Compound; Symmetry; Method; Remark; Result
cesium samarium antimonide Cs3SmSb2; Ibam; harmonic phonons in HSE06 (as a correction to r2SCAN's); -; "HSE06 ratio of the top to the bottom of the first phonon gap (1 if gapless) 1.2; E_ZPE from HSE06 phonons 12.3 meV atom⁻¹; vibrational entropy at 298 K (HSE06) 346.8 J/(mol K); harmonic vibrational specific heat C_v at T = 298 K calculated with HSE06 148.2 J/(mol K)"
VNiPt; Pmmn; r²SCAN; -; "E above hull 63 meV atom⁻¹; cohesive energy 5.42 eV/atom; density of states at the Fermi level 0.69 per eV per atom; unrenormalized Sommerfeld coefficient γ_0 4.89 mJ/(mol K²); density ρ 13.07 g/cm3; DFT+SOC formation energy -0.410 eV/atom"
Ir-Be compound IrBe5; F-43m; r²SCAN; -; "E above hull 0.0 meV atom⁻¹; cohesive energy 4.79 eV/atom; density of states at the Fermi level 0.30 per eV per atom; unrenormalized Sommerfeld coefficient γ_0 4.26 mJ/(mol K²); density ρ 7.55 g/cm3; DFT+SOC formation energy -0.429 eV/atom"
yttrium nickel fluoride YNi2F7; P21; PET-OMat, harmonic, on a structure that the potential relaxed and DFT didn't; -; "upper-to-lower edge frequency ratio of the lowest phonon band gap (machine-learning potential, 1 if no gap) 1; zero-point vibrational energy (ZPVE) from a machine-learning interatomic potential 49.9 meV atom⁻¹; vibrational entropy at 298 K by a learned potential 233 J/(mol K)"
Co3Al; Fm-3m; PBEsol+DMFT; -; coefficient of the T-linear term in the electronic heat capacity 101.88 mJ/(mol K²)
Ce-Eu-Au compound CeEuAu2; P21/m; r²SCAN; -; "E above hull 8 meV atom⁻¹; cohesive energy 4.08 eV/atom; density of states at the Fermi level 0.86 per eV per atom; unrenormalized Sommerfeld coefficient γ_0 8.08 mJ/(mol K²); density ρ 10.61 g/cm3"
Ni8SiB2; C2/m; r²SCAN; -; "E above hull 57 meV atom⁻¹; cohesive energy 5.20 eV/atom; density of states at the Fermi level 0.56 per eV per atom; unrenormalized Sommerfeld coefficient γ_0 14.5 mJ/(mol K²); density ρ 8.06 g/cm3"
Ba-Pt-Ag-Sn compound Ba2Pt3AgSn4; P-4m2; r²SCAN; -; "E above hull 15 meV atom⁻¹; cohesive energy 4.46 eV/atom; density of states at the Fermi level 0.47 per eV per atom; unrenormalized Sommerfeld coefficient γ_0 11.1 mJ/(mol K²); density ρ 9.69 g/cm3; DFT+SOC formation energy -0.735 eV/atom"
yttrium platinum aluminum germanide YPtAl4Ge2; R-3m; r²SCAN; -; "E above hull 0.0 meV atom⁻¹; cohesive energy 4.74 eV/atom; density of states at the Fermi level 0.18 per eV per atom; unrenormalized Sommerfeld coefficient γ_0 3.44 mJ/(mol K²); density ρ 5.73 g/cm3; DFT+SOC formation energy -0.747 eV/atom"
glassy In0.72Hf0.28O1.64; -; r2SCAN+rVV10; a learned potential made the glass; "S_vib at room temperature 2.66 k_B per atom; ZPE 61.6 meV atom⁻¹"
Dy-Cr-Al compound DyCr4Al8; I4/mmm; r²SCAN; -; "Cv (T = 50 K) 40 J/(mol K); Cv (T = 100 K) 144 J/(mol K); Cv (T = 200 K) 254 J/(mol K); Cv (T = 298 K) 289 J/(mol K); Cv (T = 600 K) 315 J/(mol K); Cv (T = 1000 K) 321 J/(mol K)"
manganese ruthenium germanide Mn5Ru6Ge; Cmmm; r²SCAN; -; "E above hull 4 meV atom⁻¹; cohesive energy 5.01 eV/atom; density of states at the Fermi level 0.47 per eV per atom; unrenormalized Sommerfeld coefficient γ_0 13.4 mJ/(mol K²); density ρ 9.86 g/cm3"
Fe-Ni-Zn compound Fe3Ni12Zn; P4/mmm; r²SCAN; -; "E above hull 0.0 meV atom⁻¹; cohesive energy 4.59 eV/atom; density of states at the Fermi level 0.48 per eV per atom; unrenormalized Sommerfeld coefficient γ_0 18.1 mJ/(mol K²); density ρ 8.95 g/cm3"
zirconium cobalt phosphide ZrCoP; P63/mmc; r²SCAN; -; "E above hull 55 meV atom⁻¹; cohesive energy 5.69 eV/atom; density of states at the Fermi level 0.62 per eV per atom; unrenormalized Sommerfeld coefficient γ_0 4.38 mJ/(mol K²); density ρ 6.86 g/cm3"
chi-WCo3; -; PBEsol+DMFT; -; coefficient of the T-linear term in the electronic heat capacity 16.336 mJ/(mol K²)
NbTa3; P4/mmm; PET-OMAD-S (machine-learned potential); -; "lowest q = 0 optical phonon frequency ν_opt (minus sign if imaginary) 81.04 cm^-1; linear CTE α_avg (300 K) 7.993 10⁻⁶/K; heat-capacity-weighted average of the mode Grüneisen parameters at room temperature 1.767; constant-pressure heat capacity at room temperature 98.24 J/(mol K); S at 298.15 K 167.60 J/(mol K)"
Mg2Zn3Al; R-3m; r²SCAN; -; "E above hull 27 meV atom⁻¹; cohesive energy 2.00 eV/atom; density of states at the Fermi level 0.31 per eV per atom; unrenormalized Sommerfeld coefficient γ_0 4.32 mJ/(mol K²); density ρ 4.52 g/cm3"
zirconium titanium gold carbide Zr2TiAuC; P4/mmm; r²SCAN; -; "E above hull 76 meV atom⁻¹; cohesive energy 6.09 eV/atom; density of states at the Fermi level 0.41 per eV per atom; unrenormalized Sommerfeld coefficient γ_0 4.85 mJ/(mol K²); density ρ 8.57 g/cm3; DFT+SOC formation energy -0.688 eV/atom"
Pt-Ni-In compound PtNi2In4; R-3m; PBEsol+DMFT; -; coefficient of the T-linear term in the electronic heat capacity 10.479 mJ/(mol K²)
glassy Sb0.32S0.68; -; r2SCAN+rVV10; a learned potential made the glass; "S_vib at room temperature 4.31 k_B per atom; ZPE 34.2 meV atom⁻¹"
As2Te5; C2/m; r2SCAN+rVV10; -; "Cv (T = 50 K) 94.5 J/(mol K); Cv (T = 100 K) 142.1 J/(mol K); Cv (T = 200 K) 165.2 J/(mol K); Cv (T = 298 K) 170.1 J/(mol K); Cv (T = 600 K) 173.6 J/(mol K); Cv (T = 1000 K) 174.3 J/(mol K)"
calcium copper germanide Ca2CuGe2; C2/m; r²SCAN; -; "E above hull 6 meV atom⁻¹; cohesive energy 3.77 eV/atom; density of states at the Fermi level 0.31 per eV per atom; unrenormalized Sommerfeld coefficient γ_0 3.65 mJ/(mol K²); density ρ 4.53 g/cm3"
Y-Au-Al compound YAuAl2; Cmcm; r²SCAN; -; "E above hull 16 meV atom⁻¹; cohesive energy 4.41 eV/atom; density of states at the Fermi level 0.26 per eV per atom; unrenormalized Sommerfeld coefficient γ_0 2.44 mJ/(mol K²); density ρ 7.31 g/cm3; DFT+SOC formation energy -0.755 eV/atom"
V-Cr-Pt compound VCrPt14; P4/mmm; r²SCAN; -; "E above hull 15 meV atom⁻¹; cohesive energy 5.72 eV/atom; density of states at the Fermi level 1.16 per eV per atom; unrenormalized Sommerfeld coefficient γ_0 43.7 mJ/(mol K²); density ρ 19.59 g/cm3; DFT+SOC formation energy -0.228 eV/atom"